r²SCAN run on Ti2Fe2Ir2GaAl (space group P-4m2) finished: unit-cell volume = 105.4 Å³, number of formula units Z = 1